First-principles data

orthorhombic Ca₅LaZn₆ in Cmmm by DFT-r2SCAN => energy above hull 20 meV/atom, cohesive energy 2.19 eV/atom, states at Fermi level 0.64 per eV per atom, unenhanced Sommerfeld coefficient 18.1 mJ/(mol K²), density 4.09 g/cm³
hexagonal Cu₅Ga in P6̄2m by DFT-r2SCAN => energy above hull 0.0 meV/atom, cohesive energy 3.79 eV/atom, states at Fermi level 0.27 per eV per atom, unenhanced Sommerfeld coefficient 3.78 mJ/(mol K²), density 9.03 g/cm³
rhombohedral Mo₃N₂ in R3̄m by DFT-r2SCAN => energy above hull 15 meV/atom, cohesive energy 5.71 eV/atom, states at Fermi level 0.51 per eV per atom, unenhanced Sommerfeld coefficient 6.00 mJ/(mol K²), density 9.36 g/cm³
tetragonal Sc₂ZrPt₉ in P4/mmm by DFT-r2SCAN => energy above hull 0.0 meV/atom, cohesive energy 6.53 eV/atom, states at Fermi level 0.55 per eV per atom, unenhanced Sommerfeld coefficient 15.5 mJ/(mol K²), density 16.85 g/cm³, formation energy with spin-orbit coupling -1.096 eV/atom
tetragonal CaSc₂AlO in P4/mmm by DFT-r2SCAN => energy above hull 79 meV/atom, cohesive energy 4.76 eV/atom, states at Fermi level 0.49 per eV per atom, unenhanced Sommerfeld coefficient 5.80 mJ/(mol K²), density 3.14 g/cm³
tetragonal TaPd₅Ag₂ in I4/mmm by DFT-r2SCAN => energy above hull 0.0 meV/atom, cohesive energy 4.58 eV/atom, states at Fermi level 0.34 per eV per atom, unenhanced Sommerfeld coefficient 6.48 mJ/(mol K²), density 12.32 g/cm³, formation energy with spin-orbit coupling -0.309 eV/atom
AgSbTeSe in P4/mmm by r2SCAN+rVV10 => energy above hull 75 meV/atom, cohesive energy 2.90 eV/atom, states at Fermi level 0.29 per eV per atom, unenhanced Sommerfeld coefficient 2.68 mJ/(mol K²), density 7.13 g/cm³, formation energy with spin-orbit coupling -0.102 eV/atom
orthorhombic Zr₁₂Al₃Sb in Pmmm by DFT-r2SCAN => energy above hull 70 meV/atom, cohesive energy 5.41 eV/atom, states at Fermi level 0.95 per eV per atom, unenhanced Sommerfeld coefficient 35.8 mJ/(mol K²), density 6.26 g/cm³, formation energy with spin-orbit coupling -0.312 eV/atom
Ca2Pt3CuGe4 in P-4m2 by DFT-r2SCAN => energy above hull 12 meV/atom, cohesive energy 4.79 eV/atom, states at Fermi level 0.40 per eV per atom, unenhanced Sommerfeld coefficient 9.3 mJ/(mol K²), density 9.15 g/cm³, formation energy with spin-orbit coupling -0.716 eV/atom
orthorhombic MgZr₃ in Pmmn by DFT-r2SCAN => energy above hull 63 meV/atom, cohesive energy 4.64 eV/atom, states at Fermi level 0.83 per eV per atom, unenhanced Sommerfeld coefficient 7.80 mJ/(mol K²), density 5.44 g/cm³
orthorhombic Ba₃PdAg in Cmcm by DFT-r2SCAN => energy above hull 34 meV/atom, cohesive energy 2.96 eV/atom, states at Fermi level 0.68 per eV per atom, unenhanced Sommerfeld coefficient 8.00 mJ/(mol K²), density 5.13 g/cm³
orthorhombic CuHg₂InS₄ in Pmn2₁ by DFT-r2SCAN => energy above hull 15 meV/atom, cohesive energy 2.80 eV/atom, states at Fermi level 0.003 per eV per atom, unenhanced Sommerfeld coefficient 0.056 mJ/(mol K²), density 6.24 g/cm³, formation energy with spin-orbit coupling -0.432 eV/atom
cubic CaAg₃O₄ in Pm3̄n by DFT-r2SCAN => energy above hull 12 meV/atom, cohesive energy 3.72 eV/atom, states at Fermi level 0.35 per eV per atom, unenhanced Sommerfeld coefficient 6.56 mJ/(mol K²), density 6.64 g/cm³
orthorhombic Zr₄NiPd in Cmmm by DFT-r2SCAN => energy above hull 52 meV/atom, cohesive energy 5.60 eV/atom, states at Fermi level 0.69 per eV per atom, unenhanced Sommerfeld coefficient 9.78 mJ/(mol K²), density 7.59 g/cm³
orthorhombic TbCo₂In in Pmma by DFT-r2SCAN => energy above hull 16 meV/atom, states at Fermi level 0.57 per eV per atom, unenhanced Sommerfeld coefficient 5.36 mJ/(mol K²), density 8.96 g/cm³, net moment without 4f moments 0.00 μB per formula unit
monoclinic Pd₃SbP in P2₁/c by DFT-r2SCAN => energy above hull 77 meV/atom, cohesive energy 4.05 eV/atom, states at Fermi level 0.31 per eV per atom, unenhanced Sommerfeld coefficient 3.70 mJ/(mol K²), density 9.11 g/cm³, formation energy with spin-orbit coupling -0.393 eV/atom
tetragonal La₂NiIr₄P₃ in P4̄m2 by DFT-r2SCAN => energy above hull 52 meV/atom, cohesive energy 6.10 eV/atom, states at Fermi level 0.36 per eV per atom, unenhanced Sommerfeld coefficient 8.5 mJ/(mol K²), density 11.79 g/cm³, formation energy with spin-orbit coupling -0.968 eV/atom
Ca2AuP in Amm2 by DFT-r2SCAN => energy above hull 69 meV/atom, cohesive energy 3.80 eV/atom, states at Fermi level 0.13 per eV per atom, unenhanced Sommerfeld coefficient 1.24 mJ/(mol K²), density 5.43 g/cm³, formation energy with spin-orbit coupling -1.058 eV/atom
tetragonal NbRh₄Pt₄ in I4/mmm by DFT-r2SCAN => energy above hull 0.0 meV/atom, cohesive energy 6.04 eV/atom, states at Fermi level 0.79 per eV per atom, unenhanced Sommerfeld coefficient 16.83 mJ/(mol K²), density 16.09 g/cm³, formation energy with spin-orbit coupling -0.372 eV/atom
orthorhombic YRh₆Ga₅ in Cmmm by DFT-r2SCAN => energy above hull 26 meV/atom, cohesive energy 5.01 eV/atom, states at Fermi level 0.34 per eV per atom, unenhanced Sommerfeld coefficient 9.5 mJ/(mol K²), density 10.07 g/cm³
tetragonal Ba₄Mg₃Al in P4/mmm by DFT-r2SCAN => energy above hull 62 meV/atom, cohesive energy 2.17 eV/atom, states at Fermi level 0.78 per eV per atom, unenhanced Sommerfeld coefficient 14.72 mJ/(mol K²), density 3.35 g/cm³
tetragonal Y₂Ni₂B₂CN in P4mm by DFT-r2SCAN => energy above hull 3 meV/atom, cohesive energy 6.20 eV/atom, states at Fermi level 0.39 per eV per atom, unenhanced Sommerfeld coefficient 7.36 mJ/(mol K²), density 6.09 g/cm³
monoclinic MgGa₂Al₆ in C2/m by DFT-r2SCAN => energy above hull 79 meV/atom, cohesive energy 3.19 eV/atom, states at Fermi level 0.35 per eV per atom, unenhanced Sommerfeld coefficient 7.47 mJ/(mol K²), density 3.60 g/cm³
monoclinic TaMnP in P2₁/m by DFT-r2SCAN => energy above hull 22 meV/atom, cohesive energy 5.61 eV/atom, states at Fermi level 0.41 per eV per atom, unenhanced Sommerfeld coefficient 2.88 mJ/(mol K²), density 11.15 g/cm³, formation energy with spin-orbit coupling -0.755 eV/atom
Mg6AlS8 in Fm-3m by DFT-r2SCAN => energy above hull 86 meV/atom, cohesive energy 3.97 eV/atom, states at Fermi level 0.54 per eV per atom, unenhanced Sommerfeld coefficient 18.9 mJ/(mol K²), density 2.59 g/cm³
9R Na in R3̄m by DFT-r2SCAN => energy above hull 0.0 meV/atom, cohesive energy 1.08 eV/atom, states at Fermi level 0.45 per eV per atom, unenhanced Sommerfeld coefficient 1.07 mJ/(mol K²), density 1.01 g/cm³ [experiment: Na (Im-3m): cohesive energy 1.13 eV per atom (0 K), density 970 kg/m³, or 0.97 g/cm³ (at STP); Na (phase not stated): Sommerfeld coefficient 1.38 mJ/(mol K²) (polycrystal, as first cast; partly transformed to low-temperature phase, low-temperature calorimetry)]
SrCaMg in Pnma by DFT-r2SCAN => energy above hull 52 meV/atom, cohesive energy 1.88 eV/atom, states at Fermi level 1.15 per eV per atom, unenhanced Sommerfeld coefficient 8.13 mJ/(mol K²), density 2.14 g/cm³
L21 TiMnCo₂ by DFT-r2SCAN => energy above hull 0.0 meV/atom, cohesive energy 4.72 eV/atom, states at Fermi level 0.36 per eV per atom, unenhanced Sommerfeld coefficient 3.40 mJ/(mol K²), density 7.33 g/cm³
orthorhombic V₅B₆ in Cmmm by DFT-r2SCAN => energy above hull 4 meV/atom, cohesive energy 6.39 eV/atom, states at Fermi level 0.34 per eV per atom, unenhanced Sommerfeld coefficient 8.9 mJ/(mol K²), density 5.59 g/cm³
monoclinic La₆Ge₂SbSe₃ in C2/m by r2SCAN+rVV10 => energy above hull 17 meV/atom, cohesive energy 5.46 eV/atom, states at Fermi level 0.22 per eV per atom, unenhanced Sommerfeld coefficient 6.2 mJ/(mol K²), density 6.10 g/cm³, formation energy with spin-orbit coupling -1.764 eV/atom
cubic VSi in P2₁3 by DFT-r2SCAN => energy above hull 104 meV/atom, cohesive energy 5.12 eV/atom, states at Fermi level 0.42 per eV per atom, unenhanced Sommerfeld coefficient 2.00 mJ/(mol K²), density 5.02 g/cm³
trigonal CaRhSbO₆ in P3̄1c by DFT-r2SCAN => energy above hull 102 meV/atom, cohesive energy 4.67 eV/atom, states at Fermi level 0.21 per eV per atom, unenhanced Sommerfeld coefficient 4.32 mJ/(mol K²), density 5.10 g/cm³, formation energy with spin-orbit coupling -1.657 eV/atom